Simulation summary

| Compound | Case | Functional | Share of polar phonons in the pure crystal's scattering of holes at 300 K [%] | Rate at which polar phonons scatter holes in the pure crystal at 300 K [per ps] | Seebeck coefficient with 10¹⁹ holes per cm³ at 300 K by AMSET [μV/K] |
|---|---|---|---|---|---|
| 2H-CSi | temperature: 300, bands: hse06, carriers: holes, doping: 19 | AMSET (r2SCAN's bands fitted to HSE06's, with spin-orbit coupling) | 48 | 1.8 | 383 |